Formula	Space group	Case	Method	Volume [Å³ per atom]
Ga$_{2}$Al$_{3}$P$_{3}$N$_{2}$	R3m, No. 160	-	r2SCAN	16.4
ScZrN	P-6m2	-1.5% biaxial strain in the (11-20) plane	HSEsol	15.1